BaScAu2 (space group P4/mmm, tetragonal) by LAK -> volume of the conventional unit cell 104.7 Å³, number of atoms in the cell 4
δ′-dititanium nitride by r2SCAN meta-GGA -> volume of the conventional unit cell (12 atoms) 150.9 Å³
ZnGa2S4 (space group P-42m) by DFT-LDA -> volume of the conventional unit cell 137.2 Å³, number of atoms in the cell 7, volume per atom 19.60 Å³
InScAl2N4 (space group P3m1) by rVV10 -> volume of the conventional unit cell 104.4 Å³, number of formula units Z 1
NiPd4Cu3 (space group Im-3m, cubic) by r2SCAN meta-GGA -> volume of the conventional unit cell 211.7 Å³, number of formula units Z 2
ZrAgIn2 (space group P4/mmm, tetragonal) by DFT (PBEsol) -> volume of the conventional unit cell (4 atoms) 80.67 Å³, volume per atom 20.17 Å³
SrAl2TiO6 (space group R32) by DFT (PBEsol) -> volume of the conventional unit cell (hexagonal axes) 301.5 Å³, number of atoms in the cell 30
KPdAlCl6 (space group P21/m) by r2SCAN meta-GGA -> volume of the conventional unit cell 589.3 Å³, number of atoms in the cell 18